## trigonal Al<sub>2</sub>NAs (No. 156)
PET-OMAD-S (machine-learned potential) results
unit cell volume: 63.78 Å³
number of atoms in the cell: 4
volume per atom: 15.95 Å³

## trigonal InGa<sub>2</sub>AsSb<sub>2</sub> (No. 156)
MACE-MPA-0 (machine-learned potential) results
unit cell volume: 179.8 Å³
number of atoms in the cell: 6
volume per atom: 29.97 Å³

## B4N2PAs (P3m1)
PET-OMat-S (machine-learned potential) results
unit-cell volume (8 atoms): 74.18 Å³
volume per atom: 9.273 Å³

## rhombohedral ordered Si<sub>1.5</sub>Ge<sub>1.5</sub>N<sub>4</sub> (No. 166)
GGA-PBEsol results
unit cell volume (hexagonal axes): 381.3 Å³
number of atoms in the cell: 42

## B2 MgLi (Pm-3m)
optB88-vdW results
conventional cell volume (Z = 1): 40.38 Å³
volume per atom: 20.19 Å³

## trigonal WMoRh<sub>3</sub>Al<sub>7</sub> (No. 149)
GGA-PBE results
unit-cell volume: 179.1 Å³
number of atoms in the cell: 12

## rhombohedral TlAgZn<sub>2</sub>O<sub>4</sub> (No. 166)
r²SCAN results
volume of the unit cell (hexagonal axes): 331.9 Å³
number of atoms in the cell: 24

## rhombohedral HfNbC<sub>2</sub> (No. 166)
GGA-PBE results
unit-cell volume (hexagonal axes): 142.1 Å³
number of atoms in the cell: 12

## Al2O3 (C2/m)
PET-OMat-S (machine-learned potential) results
volume of the unit cell: 285.0 Å³
number of atoms in the cell: 30

## tetragonal Sc<sub>2</sub>NiZnC (No. 123)
r²SCAN results
unit-cell volume: 75.45 Å³
number of atoms in the cell: 5

## rhombohedral PbSnSe<sub>2</sub> (No. 166)
GGA-PBEsol results
conventional cell volume (hexagonal axes): 326.7 Å³
number of formula units Z: 3

## Pt2Cu (I4/mmm)
LDA+SOC results
volume of the unit cell: 81.15 Å³
number of formula units Z: 2
volume per atom: 13.52 Å³

## cubic Ag<sub>2</sub>O (No. 227)
HSE results
unit cell volume (24 atoms): 863.9 Å³
volume per atom: 36.00 Å³

## triclinic CsNiThSe<sub>3</sub> (No. 2)
r2SCAN+rVV10 results
unit cell volume (12 atoms): 375.0 Å³
volume per atom: 31.25 Å³

## In3GaSbAs3 (Pm)
GGA-PBE results
volume of the conventional unit cell: 237.9 Å³
number of formula units Z: 1

## tetragonal KNi<sub>2</sub>Se<sub>2</sub> (No. 139)
r²SCAN results
unit cell volume: 199.4 Å³
number of atoms in the cell: 10

## triclinic TaS<sub>2</sub>IBr (No. 2)
HSE06+D3 results
unit cell volume (Z = 2): 270.1 Å³

## cubic RhZnCu<sub>4</sub> (No. 216)
HISS results
volume of the conventional unit cell: 304.2 Å³
number of formula units Z: 4
volume per atom: 12.68 Å³

## tetragonal YbCr<sub>4</sub>Al<sub>8</sub> (No. 139)
r²SCAN results
unit cell volume: 423.0 Å³
number of formula units Z: 2

## cubic PtNi<sub>3</sub>Al<sub>4</sub> (No. 229)
HISS results
conventional cell volume: 198.6 Å³
number of formula units Z: 2

## GeS2 (P63/mmc)
rev-vdW-DF2 results
cell volume: 111.3 Å³
number of atoms in the cell: 6
volume per atom: 18.55 Å³

## rhombohedral CdHfN<sub>2</sub> (No. 166)
r2SCAN+rVV10 results
volume of the conventional unit cell (hexagonal axes, Z = 3): 150.7 Å³

## tetragonal LiMgBeInTe<sub>4</sub> (No. 82)
r2SCAN+rVV10 results
volume of the conventional unit cell: 478.2 Å³
number of formula units Z: 2

## Ge6O (P-31m)
rev-vdW-DF2 results
volume of the unit cell: 124.3 Å³
number of formula units Z: 1
volume per atom: 17.76 Å³